According to r2SCAN+U, BaLaMn2O5 in P4/mmm has a Ba-5d N(EF) per eV per Ba atom of 0.001, a La-5d N(EF) per eV per La atom of 0.007, a La-4f N(EF) per eV per La atom of 0.007, a Mn-3d N(EF) per eV per Mn atom of 0.19 and an O-2p N(EF) per eV per O atom of 0.056. At the r2SCAN level, Zr2CuC in Cmcm shows a Zr-4d N(EF) per eV per Zr atom of 0.85, a Cu-3d N(EF) per eV per Cu atom of 0.098 and a C-2p N(EF) per eV per C atom of 0.13. According to r2SCAN, HfCoNiGa in F-43m has a Hf-5d N(EF) per eV per Hf atom of 0.31, a Co-3d N(EF) per eV per Co atom of 0.10, a Ni-3d N(EF) per eV per Ni atom of 0.20, a Ga-4s N(EF) per eV per Ga atom of 0.006 and a Ga-4p N(EF) per eV per Ga atom of 0.12. According to r2SCAN, HfNi3P2 in C2/m has a Hf-5d N(EF) per eV per Hf atom of 0.63, a Ni-3d N(EF) per eV per Ni atom of 0.50 and a P-3p N(EF) per eV per P atom of 0.20. At the r2SCAN level, Y2Au4ZnSi3 in P-4m2 shows an Y-4d N(EF) per eV per Y atom of 0.53, an Au-5d N(EF) per eV per Au atom of 0.076, a Zn-3d N(EF) per eV per Zn atom of 0.008 and a Si-3p N(EF) per eV per Si atom of 0.26. At the r2SCAN+rVV10 level, CuV2Te4 in Fd-3m shows a Cu-3d N(EF) per eV per Cu atom of 0.19, a V-3d N(EF) per eV per V atom of 0.94, a Te-5s N(EF) per eV per Te atom of 0.007 and a Te-5p N(EF) per eV per Te atom of 0.34. According to r2SCAN, LaPd2Si in Cmcm has a La-5d N(EF) per eV per La atom of 0.67, a La-4f N(EF) per eV per La atom of 0.096, a Pd-4d N(EF) per eV per Pd atom of 0.24 and a Si-3p N(EF) per eV per Si atom of 0.52. At the r2SCAN level, LaCu2Sb2 in Cmcm shows a La-5d N(EF) per eV per La atom of 0.36, a La-4f N(EF) per eV per La atom of 0.057, a Cu-3d N(EF) per eV per Cu atom of 0.063, a Sb-5s N(EF) per eV per Sb atom of 0.024 and a Sb-5p N(EF) per eV per Sb atom of 0.21. At the r2SCAN level, Mg3Au2Ga2 in Cmmm shows an Au-5d N(EF) per eV per Au atom of 0.068, a Ga-4s N(EF) per eV per Ga atom of 0.082 and a Ga-4p N(EF) per eV per Ga atom of 0.36. According to r2SCAN, Pt2RhIn in I4/mmm has a Pt-5d N(EF) per eV per Pt atom of 0.52, a Rh-4d N(EF) per eV per Rh atom of 1.36, an In-5s N(EF) per eV per In atom of 0.086 and an In-5p N(EF) per eV per In atom of 0.20. At the r2SCAN level, Zr6Bi2P in P-62m shows a Zr-4d N(EF) per eV per Zr atom of 0.93, a Bi-6s N(EF) per eV per Bi atom of 0.016, a Bi-6p N(EF) per eV per Bi atom of 0.12 and a P-3p N(EF) per eV per P atom of 0.12. According to r2SCAN, Ni2ZnGa in P4/mmm has a Ni-3d N(EF) per eV per Ni atom of 0.64, a Zn-3d N(EF) per eV per Zn atom of 0.011, a Ga-4s N(EF) per eV per Ga atom of 0.054 and a Ga-4p N(EF) per eV per Ga atom of 0.28. According to r2SCAN, Ta4CuP in P4/mcc has a Ta-5d N(EF) per eV per Ta atom of 0.81, a Cu-3d N(EF) per eV per Cu atom of 0.19 and a P-3p N(EF) per eV per P atom of 0.086. According to r2SCAN+rVV10, ZnC in P63/mmc has a Zn-3d N(EF) per eV per Zn atom of 0.005 and a C-2p N(EF) per eV per C atom of 0.039. At the r2SCAN level, Pr2Rh3Si in R-3m shows a Pr-5d N(EF) per eV per Pr atom of 0.45, a Rh-4d N(EF) per eV per Rh atom of 0.38 and a Si-3p N(EF) per eV per Si atom of 0.39. According to r2SCAN, Ca4TlPb3 in P4/mmm has a Ca-3d N(EF) per eV per Ca atom of 0.23, a Tl-6s N(EF) per eV per Tl atom of 0.044, a Tl-6p N(EF) per eV per Tl atom of 0.46, a Pb-6s N(EF) per eV per Pb atom of 0.045 and a Pb-6p N(EF) per eV per Pb atom of 0.51. At the r2SCAN level, CrFe2AlC in P4/mmm shows a Cr-3d N(EF) per eV per Cr atom of 0.85, a Fe-3d N(EF) per eV per Fe atom of 0.68, an Al-3p N(EF) per eV per Al atom of 0.076 and a C-2p N(EF) per eV per C atom of 0.047. At the r2SCAN level, TiAgZn2 in P4/mmm shows a Ti-3d N(EF) per eV per Ti atom of 0.82, an Ag-4d N(EF) per eV per Ag atom of 0.034 and a Zn-3d N(EF) per eV per Zn atom of 0.010. At the r2SCAN level, Cu3Zn in P63/mmc shows a Cu-3d N(EF) per eV per Cu atom of 0.079 and a Zn-3d N(EF) per eV per Zn atom of 0.006. At the r2SCAN level, Ca2YPd2 in P4/mbm shows a Ca-3d N(EF) per eV per Ca atom of 0.38, an Y-4d N(EF) per eV per Y atom of 1.13 and a Pd-4d N(EF) per eV per Pd atom of 0.13. At the r2SCAN+rVV10 level, BiInS2 in C2/c shows a Bi-6s N(EF) per eV per Bi atom of 0.023, a Bi-6p N(EF) per eV per Bi atom of 0.44, an In-5s N(EF) per eV per In atom of 0.010, an In-5p N(EF) per eV per In atom of 0.008 and a S-3p N(EF) per eV per S atom of 0.028. At the r2SCAN level, Ba2AgAu4Sn3 in P-4m2 shows a Ba-5d N(EF) per eV per Ba atom of 0.49, an Ag-4d N(EF) per eV per Ag atom of 0.037, an Au-5d N(EF) per eV per Au atom of 0.099, a Sn-5s N(EF) per eV per Sn atom of 0.037 and a Sn-5p N(EF) per eV per Sn atom of 0.60. At the r2SCAN level, GdNiC2 in Amm2 shows a Gd-5d N(EF) per eV per Gd atom of 0.39, a Gd-4f N(EF) per eV per Gd atom of 0.025, a Ni-3d N(EF) per eV per Ni atom of 0.25 and a C-2p N(EF) per eV per C atom of 0.13. According to r2SCAN, Hf8Ni21 in P-1 has a Hf-5d N(EF) per eV per Hf atom of 0.59 and a Ni-3d N(EF) per eV per Ni atom of 0.50. At the r2SCAN level, GaHfTe in P4/nmm shows a Ga-4s N(EF) per eV per Ga atom of 0.023, a Ga-4p N(EF) per eV per Ga atom of 0.35, a Hf-5d N(EF) per eV per Hf atom of 0.65, a Te-5s N(EF) per eV per Te atom of 0.013 and a Te-5p N(EF) per eV per Te atom of 0.19. At the r2SCAN level, La2Au6Ga in P-3m1 shows a La-5d N(EF) per eV per La atom of 0.68, a La-4f N(EF) per eV per La atom of 0.096, an Au-5d N(EF) per eV per Au atom of 0.067, a Ga-4s N(EF) per eV per Ga atom of 0.11 and a Ga-4p N(EF) per eV per Ga atom of 0.44. At the r2SCAN+U level, Ag3CuRh2O6 in C2/m shows an Ag-4d N(EF) per eV per Ag atom of 0.055, a Cu-3d N(EF) per eV per Cu atom of 0.20, a Rh-4d N(EF) per eV per Rh atom of 0.55 and an O-2p N(EF) per eV per O atom of 0.12. At the r2SCAN level, Ca3Pd8Sb in R3m shows a Ca-3d N(EF) per eV per Ca atom of 0.19, a Pd-4d N(EF) per eV per Pd atom of 0.57, a Sb-5s N(EF) per eV per Sb atom of 0.033 and a Sb-5p N(EF) per eV per Sb atom of 0.88. According to r2SCAN, ZrPd8Cu2 in C2/m has a Zr-4d N(EF) per eV per Zr atom of 0.22, a Pd-4d N(EF) per eV per Pd atom of 0.38 and a Cu-3d N(EF) per eV per Cu atom of 0.13. According to r2SCAN, Hf2Ni2Cu2InAl in P-4m2 has a Hf-5d N(EF) per eV per Hf atom of 0.65, a Ni-3d N(EF) per eV per Ni atom of 0.43, a Cu-3d N(EF) per eV per Cu atom of 0.13, an In-5s N(EF) per eV per In atom of 0.012, an In-5p N(EF) per eV per In atom of 0.19 and an Al-3p N(EF) per eV per Al atom of 0.27. At the r2SCAN level, BaMg3Pt in Pm-3m shows a Ba-5d N(EF) per eV per Ba atom of 1.24 and a Pt-5d N(EF) per eV per Pt atom of 0.10. At the r2SCAN level, YScMg in I4mm shows an Y-4d N(EF) per eV per Y atom of 0.78 and a Sc-3d N(EF) per eV per Sc atom of 0.75.